| Crystal | Symmetry | Method | Result |
|---|---|---|---|
| monoclinic SRO (SrRuO3) | C2/m | r2SCAN | principal component of the electric field gradient at the strontium site 6.43 ×10²¹ V/m²; asymmetry parameter η of the Sr EFG tensor 0.69; Sr quadrupolar coupling constant C_Q (absolute value) 47.4 MHz; highest pure quadrupole resonance frequency of strontium 7.59 MHz; principal component of the electric field gradient at the ruthenium site 8.57 ×10²¹ V/m²; asymmetry parameter η of the Ru EFG tensor 0.37 |
| triclinic CuC4N10H10Cl2 | P-1 | r2SCAN+rVV10 | principal component of the electric field gradient at the copper site -9.81 ×10²¹ V/m²; asymmetry parameter η of the Cu EFG tensor 0.03; Cu quadrupolar coupling constant C_Q (absolute value) 52.2 MHz; highest pure quadrupole resonance frequency of copper 26.1 MHz; principal component of the electric field gradient at the chlorine site 11.9 ×10²¹ V/m²; asymmetry parameter η of the Cl EFG tensor 0.21 |
| monoclinic Ba6Ag2O | P2_1/c | r2SCAN | principal component of the electric field gradient at the silver site 4.67 ×10²¹ V/m²; asymmetry parameter η of the Ag EFG tensor 0.51; principal component of the electric field gradient at the oxygen site -1.55 ×10²¹ V/m²; asymmetry parameter η of the O EFG tensor 0.63; O quadrupolar coupling constant C_Q (absolute value) 0.957 MHz; highest pure quadrupole resonance frequency of oxygen 0.269 MHz |
| C16H13BF2O3 | P-1 | r2SCAN+rVV10 | principal component of the electric field gradient at the boron site 0.32 ×10²¹ V/m²; asymmetry parameter η of the B EFG tensor 0.44; B quadrupolar coupling constant C_Q (absolute value) 0.316 MHz; highest pure quadrupole resonance frequency of boron 0.163 MHz |
| monoclinic KHg(BC3N3)(CN) | P2_1/c | r2SCAN | principal component of the electric field gradient at the potassium site 2.12 ×10²¹ V/m²; asymmetry parameter η of the K EFG tensor 0.57; K quadrupolar coupling constant C_Q (absolute value) 3.10 MHz; highest pure quadrupole resonance frequency of potassium 1.63 MHz |
| BaHfIr | P4/nmm | r2SCAN | principal component of the electric field gradient at the barium site 2.43 ×10²¹ V/m²; asymmetry parameter η of the Ba EFG tensor 0.00; Ba quadrupolar coupling constant C_Q (absolute value) 13.9 MHz; highest pure quadrupole resonance frequency of barium 6.94 MHz; asymmetry parameter η of the Hf EFG tensor 0.00 |
| SmFeC2 | Amm2 | r2SCAN | principal component of the electric field gradient at the iron site -4.46 ×10²¹ V/m²; asymmetry parameter η of the Fe EFG tensor 0.34; principal component of the electric field gradient at the carbon site 2.30 ×10²¹ V/m²; asymmetry parameter η of the C EFG tensor 0.61 |
| monoclinic K2PbHfTe4 | P2/m | r2SCAN+rVV10 | principal component of the electric field gradient at the lead site 5.20 ×10²¹ V/m²; asymmetry parameter η of the Pb EFG tensor 0.11; principal component of the electric field gradient at the hafnium site -14.3 ×10²¹ V/m²; asymmetry parameter η of the Hf EFG tensor 0.07; Hf quadrupolar coupling constant C_Q (absolute value) 1161 MHz; highest pure quadrupole resonance frequency of hafnium 249 MHz |